DFT results

The (100) facet of tetragonal Ba1 O12 Sr3 Ti4 (space group P4/mmm) (top layer Ti4O8, then BaSr3O4, from the bulk band edges) was studied in r2SCAN, where its surface electron affinity equals 4.5 eV.